Simulation summary

tetragonal HfZr2Zn2 in #127 by r2SCAN -> total magnetic moment 0.91 μB per formula unit
SrCa3Ni8 in R3m by r2SCAN -> total magnetic moment 1.4 μB per formula unit
C16 Zr2Ni in #140 by r2SCAN -> total magnetic moment 0.00 μB per formula unit
monoclinic K4CrS3 in #9 by r2SCAN -> total magnetic moment 0.00 μB per formula unit
CrTiHfN3 in P3m1 by OFR2 (remark: not the ground state) -> total magnetic moment 1.87 μB per formula unit
2H-LiNbS2 by r2SCAN -> total magnetic moment 0.00 μB per formula unit
orthorhombic CsCuHF5 in #40 by r2SCAN -> total magnetic moment 0.00 μB per formula unit
rhombohedral BFO in #161 by PBEsol (remark: not the ground state) -> total magnetic moment 3.18 μB per formula unit
triclinic LiMoO2 in #2 by HSEsol -> total magnetic moment 0.00 μB per formula unit
orthorhombic Zr3GeO in #63 by r2SCAN -> total magnetic moment 0.00 μB per formula unit
B2 YRh by rev-vdW-DF2 -> total magnetic moment 0.00 μB per formula unit
rhombohedral WCo3Ge4 in #146 by r2SCAN (remark: the magnetic order is undecided) -> total magnetic moment 3.0 μB per formula unit
monoclinic K2CeBr6 in #12 by r²SCAN+rVV10 -> total magnetic moment 0.00 μB per formula unit
tetragonal NiIr2Zn2GeSb in #129 by r2SCAN -> total magnetic moment 0.00 μB per formula unit
FeRh2Pt3 in P3m1 by optB88-vdW (remark: another spin order may be lower) -> total magnetic moment 2.52 μB per formula unit
triclinic K6(XeO6)(O2) in #2 by r2SCAN -> total magnetic moment 0.00 μB per formula unit
CaCu5-type lanthanum pentanickel by optB86b-vdW -> total magnetic moment 1.26 μB per formula unit
orthorhombic SrReO3 in #62 by r2SCAN -> total magnetic moment 0.00 μB per formula unit
L12 CoPt3 by r²SCAN+rVV10 -> total magnetic moment 3.07 μB per formula unit
cubic Mn7Pt24Bi in #221 by r2SCAN (remark: the magnetic order is undecided) -> total magnetic moment 24.04 μB per formula unit
monoclinic Rb5Rh2O6 in #15 by r2SCAN -> total magnetic moment 0.00 μB per formula unit
hexagonal PdIn2GeTe5 in #194 by r²SCAN+rVV10 (remark: the magnetic order is undecided) -> total magnetic moment 0.64 μB per formula unit
trigonal Li2PdZnGa2 in #164 by r2SCAN -> total magnetic moment 0.00 μB per formula unit
cubic Ba4Al4Sn19 in #217 by r²SCAN+rVV10 -> total magnetic moment 0.00 μB per formula unit